When orthorhombic NbVCr (Imma, #74) is calculated with r²SCAN+DMFT at 600 K with a fixed double counting, the spectral weight on magnetic ions normalised to the total at the poorer edge of the DMFT energy gap, assigned 0 if there is no gap or a broad band sets it is 0.00 % and the electronic heat capacity coefficient by DMFT is 3.78 mJ/(mol K²).
Experimentally, V2CGe (P63/mmc) has a Sommerfeld coefficient of 19 mJ/(mol K²) (MAX phase, low-temperature heat capacity). We ran PBEsol+DMFT on MAX-phase V₂CGe and found that its Sommerfeld coefficient γ is 8.096 mJ/(mol K²).
We ran r2SCAN on orthorhombic CaRuAl₄ (Pmma, #51) and found that its energy above hull (E_hull) is 88 meV/atom, its atomisation energy per atom is 4.27 eV atom⁻¹, its total density of states (TDOS) at EF is 0.47 per eV per atom, its band-structure Sommerfeld coefficient γ_band is 6.60 mJ/(mol K²) and its crystallographic density Dx is 3.70 g/cm^3.
When tetragonal CuMg₂GeSe₄ (I-42m, #121) is calculated with r²SCAN+rVV10, the energy above hull (E_hull) is 132 meV/atom, the atomisation energy per atom is 3.58 eV atom⁻¹, the total density of states (TDOS) at EF is 0.41 per eV per atom, the band-structure Sommerfeld coefficient γ_band is 7.84 mJ/(mol K²) and the crystallographic density Dx is 4.20 g/cm^3.
When Ba2AlIrO6 (Fm-3m) is calculated with r2SCAN, the energy above hull (E_hull) is 57 meV/atom, the atomisation energy per atom is 5.57 eV atom⁻¹, the total density of states (TDOS) at EF is 0.32 per eV per atom, the band-structure Sommerfeld coefficient γ_band is 7.5 mJ/(mol K²), the crystallographic density Dx is 7.94 g/cm^3 and the energy of formation including the spin-orbit interaction is -2.407 eV atom⁻¹.
We ran PBEsol+DMFT on NbMoAuAl5 (Pmm2) and found that its Sommerfeld coefficient γ is 6.552 mJ/(mol K²).
We ran PBEsol+DMFT on cubic LuCuO₃ (Pm-3m, #221) and found that its Sommerfeld coefficient γ is 3.145 mJ/(mol K²).
When monoclinic CaRu₂S₅O (Cm, #8) (+2% [100] uniaxial strain, lateral dimensions fixed) is calculated with PBEsol+DMFT, the Sommerfeld coefficient γ is 11.961 mJ/(mol K²).
When monoclinic La₃Pt₇Si₄ (C2/m, #12) is calculated with r2SCAN, the energy above hull (E_hull) is 126 meV/atom, the atomisation energy per atom is 6.09 eV atom⁻¹, the total density of states (TDOS) at EF is 0.32 per eV per atom, the band-structure Sommerfeld coefficient γ_band is 10.6 mJ/(mol K²), the crystallographic density Dx is 12.15 g/cm^3 and the energy of formation including the spin-orbit interaction is -1.045 eV atom⁻¹.
We ran r2SCAN on rhombohedral Sr₂AuAl₆Si₄ (R-3m, #166) and found that its energy above hull (E_hull) is 0.0 meV/atom, its atomisation energy per atom is 4.02 eV atom⁻¹, its total density of states (TDOS) at EF is 0.13 per eV per atom, its band-structure Sommerfeld coefficient γ_band is 4.2 mJ/(mol K²), its crystallographic density Dx is 3.83 g/cm^3 and its energy of formation including the spin-orbit interaction is -0.401 eV atom⁻¹.
We ran r²SCAN+U on CaVF4 (I41md) and found that its vibrational entropy S_vib at T = 50 K is 10.2 J/(mol K), its vibrational entropy S_vib at T = 100 K is 38.4 J/(mol K), its vibrational entropy S_vib at T = 200 K is 98.4 J/(mol K), its vibrational entropy S_vib at T = 298 K is 145.8 J/(mol K), its vibrational entropy S_vib at T = 600 K is 242.4 J/(mol K) and its vibrational entropy S_vib at T = 1000 K is 316.8 J/(mol K).
When cubic Ru₃Ge₇ (Im-3m, #229) is calculated with r2SCAN, the energy above hull (E_hull) is 88 meV/atom, the atomisation energy per atom is 4.76 eV atom⁻¹, the total density of states (TDOS) at EF is 0.42 per eV per atom, the band-structure Sommerfeld coefficient γ_band is 9.8 mJ/(mol K²) and the crystallographic density Dx is 8.25 g/cm^3.